AsIn3Sb2 (I-4m2)
functional: PBE
unit-cell volume (12 atoms): 409.7 Å³

In2WO6 (P-31m)
functional: HSE06
unit cell volume (Z = 1): 105.7 Å³

Ba3CaCu2Pt6 (R3m)
functional: SevenNet-0 (machine-learned potential)
unit cell volume (hexagonal axes): 749.6 Å³
number of formula units Z: 3

Nb2O5 (Cmmm)
functional: r2SCAN
cell volume: 193.3 Å³
number of atoms in the cell: 14

RbNdS2 (R-3m)
functional: PBE
unit-cell volume (hexagonal axes, 12 atoms): 358.3 Å³

Ba2Cd2In (Immm)
functional: HSE06
conventional cell volume: 354.9 Å³
number of formula units Z: 2

AlScSi (Cmcm)
functional: rSCAN
volume of the unit cell: 205.6 Å³
number of formula units Z: 4
volume per atom: 17.14 Å³

Ta3Be2AlC (Fd-3m)
functional: r2SCAN
volume of the conventional unit cell: 1477 Å³
number of atoms in the cell: 112

Cu4GaLu (Cmmm)
functional: PBEsol
unit cell volume: 172.3 Å³
number of formula units Z: 2

monoclinic brownmillerite Ca2Co2O5 (P2/c)
functional: r²SCAN+U
unit-cell volume: 872.6 Å³
number of atoms in the cell: 72
volume per atom: 12.12 Å³

ordered CaMg0.5Cd0.5AsCl (P3m1)
functional: r2SCAN
unit cell volume: 209.0 Å³
number of atoms in the cell: 8
volume per atom: 26.12 Å³

Au5SnY6 (Cmmm)
functional: r2SCAN
volume of the unit cell (Z = 2): 568.7 Å³

Hf2ReRh (P4/mmm)
functional: r2SCAN
unit-cell volume (4 atoms): 68.73 Å³
volume per atom: 17.18 Å³

ilmenite-type MgO3Sn
functional: r2SCAN
cell volume V (hexagonal axes): 337.8 Å³
number of atoms in the cell: 30

Sc3CuSe (C2/m)
functional: r2SCAN
unit-cell volume: 396.8 Å³
number of formula units Z: 4

Ba2Cu3Ga (Pmm2)
functional: r2SCAN
cell volume: 152.7 Å³
number of atoms in the cell: 6

Li2Se6UZr2 (C2/m)
functional: r2SCAN
unit cell volume (Z = 2): 518.3 Å³
volume per atom: 23.56 Å³

H2K2P (Imm2)
functional: r2SCAN
unit cell volume: 480.2 Å³
number of atoms in the cell: 20

PoSn (F-43m)
functional: LDA
volume of the conventional unit cell (Z = 4): 360.2 Å³

BaFeSi4O10 (P4/ncc)
functional: r²SCAN+U
conventional cell volume: 922.9 Å³
number of atoms in the cell: 64

NiSi2P3 (Imm2)
functional: r2SCAN
cell volume: 205.7 Å³
number of formula units Z: 2
volume per atom: 17.14 Å³

Br4Pd (I4_1md)
functional: HSE03
volume of the unit cell: 569.5 Å³
number of formula units Z: 4
volume per atom: 28.47 Å³

3R-AgCoO2
functional: PBE
cell volume (hexagonal axes): 131.5 Å³
number of atoms in the cell: 12

CaGeO3 (C2/c)
functional: PBEsol
cell volume V: 533.4 Å³
number of atoms in the cell: 40

Al5As6In (Cm)
functional: PBEsol
unit cell volume (Z = 2): 569.0 Å³

Hg2S3Zn (Cmc2_1)
functional: SevenNet-l3i5 (machine-learned potential)
unit-cell volume: 588.7 Å³
number of atoms in the cell: 24

O2Sc2Te (I4/mmm)
functional: r2SCAN
unit-cell volume: 162.3 Å³
number of formula units Z: 2

InRbS2 (C2/c)
functional: vdW-DF2
cell volume (Z = 16): 2063 Å³

Cu4MgZr (F-43m)
functional: EAM (force field)
cell volume V: 348.6 Å³
number of formula units Z: 4

Ca2GeSe8SnSr4 (C2/m)
functional: PET-OMat-S (machine-learned potential)
unit cell volume: 920.8 Å³
number of formula units Z: 2

Cu7Nb6 (R-3m)
functional: PET-OMat-S (machine-learned potential)
volume of the conventional unit cell (hexagonal axes, 39 atoms): 576.4 Å³

MgPbSSe (P4/mmm)
functional: PET-MAD-S 1.6 (machine-learned potential)
unit cell volume: 97.57 Å³
number of atoms in the cell: 4